| crystal | symmetry | case | method | remark | result | measured |
|---|---|---|---|---|---|---|
| MnNi6Rh2 | C2/m | - | DFT-r2SCAN | - | d(log moment)/d(log volume) 1.23; bulk modulus B 196 GPa | - |
| yttrium gallium garnet (Y3Ga5O12) | - | - | revPBE | - | static dielectric constant κ 15 | static permittivity = 11.56 (microwave dielectric ceramic) |
| BaSiTe3 | P-1 | - | r²SCAN+rVV10 | - | elastic stiffness constant C44 11.4 GPa; elastic stiffness constant C55 13.8 GPa; elastic stiffness constant C66 12.6 GPa; elastic stiffness constant C14 0.3 GPa; elastic stiffness constant C15 -6.8 GPa; elastic stiffness constant C16 -3.4 GPa | - |
| LaAu2Ge | P63/mmc | - | DFT-r2SCAN | - | imaginary part of the interband dielectric function at 0.5 eV 54; imaginary part of the interband dielectric function at 0.75 eV 32; imaginary part of the interband dielectric function at 1 eV 41; imaginary part of the interband dielectric function at 1.25 eV 21; imaginary part of the interband dielectric function at 1.5 eV 18; imaginary part of the interband dielectric function at 2 eV 13 | - |
| trigonal CaSb2O6 (11-20)/tetragonal SnO2 (100) | - | - | r²SCAN+rVV10 | - | interface separation energy 1.56 J m⁻²; minimum distance across the interface d_min 1.95 Å; interfacial dipole -0.21 eV | - |
| Ag2Zn3F8 | C2/m | substitutional Li on the Zn site, Wyck. 2a, frac. coords. 0 0 0 | DFT-HSE06 | further charges may be stable | (0/-1) level relative to the valence band maximum 0.86 eV; (0/-1) level's depth below the conduction band minimum 2.74 eV | - |
| Ta4VFe3 | I4/mmm | - | DFT-PBEsol | - | average volume per atom 14 Å³ per atom | - |
| BaAg2HfSe4 | I222 | - | r²SCAN+rVV10 | - | m_e* along a 0.58 m_0; electron effective mass along c 0.68 m_0; electron mass parallel to the b-axis 0.87 m_0 | - |